Computed values

When LaCoNiSi2 (I-4m2) is calculated with DFT-HSE06, the computed E_gap is 0.0 eV.
When YCuI (P-3m1) is calculated with DFT-HSE06, the computed E_gap is 0.0 eV.
When BiMnO(PO4) (P-1) is calculated with DFT-HSE06, the computed E_gap is 4.1 eV.
When C12H16B2Mg (P2_1/c) is calculated with DFT-HSE06, the computed E_gap is 4.1 eV.
We ran HSE06 with spin-orbit coupling on SrAg2GeSe4 (I222) and found that its computed E_gap is 0.7 eV.
We ran DFT-HSE06 on CrSn(SO4)2 (C2/m) and found that its computed E_gap is 3.2 eV.
When Sr2LaPaN4 (P2/m) is calculated with DFT-HSE06, the computed E_gap is 1.7 eV.
We ran DFT-HSE06 on platinum(VI) fluoride (PtF6) (Pnma) and found that its computed E_gap is 1.0 eV.
When Li2TeCl6 (P-31m) (+1.5% uniaxial strain along [1-100]) is calculated with HSE06+D3, the computed E_gap is 3.6 eV.
When Ti2RhNiAg2Al2 (Fmm2) is calculated with rev-vdW-DF2, the computed E_gap is 0.0 eV.
We ran vdW-DF-cx on Cu2SnCl6 (R-3) and found that its computed E_gap is 0.5 eV.
When Mn6O5F7 (Amm2) is calculated with DFT-HSE06, the computed E_gap is 0.0 eV.
We ran r2SCAN+rVV10 on Sn2HfTe6 (C2/m) and found that its computed E_gap is 0.0 eV.
When NaGaTe2 (I4/mcm) (start: r²SCAN) is calculated with GW (G₀W₀@r2SCAN), the computed E_gap is 1.3 eV.
When Ba3SrSn2 (Ibam) is calculated with DFT-HSE06, the computed E_gap is 0.4 eV.
When Sc5Pt2Au (Pbam) is calculated with DFT-r2SCAN, the computed E_gap is 0.0 eV.
We ran DFT-r2SCAN on Li2RuNbO6 (R3) and found that its computed E_gap is 1.2 eV.
When Mn3As (Cmcm) is calculated with DFT-r2SCAN, the computed E_gap is 0.0 eV.
We ran DFT-HSE06 on Bi3SbSe6 (P2_1/m) and found that its computed E_gap is 1.1 eV.
When caesium cyanate (CsOCN) (Ima2) is calculated with DFT-r2SCAN, the computed E_gap is 5.1 eV.
We ran DFT-r2SCAN on HfMn2 (R-3m) and found that its computed E_gap is 0.0 eV.
We ran DFT-HSE06 on SrCa(O2)2 (C2) and found that its computed E_gap is 5.1 eV.
We ran vdW-DF-C09 on Hf2V3Ag (R-3m) and found that its computed E_gap is 0.0 eV.
When AuAsO4 (C2/c) is calculated with DFT-r2SCAN, the computed E_gap is 2.4 eV.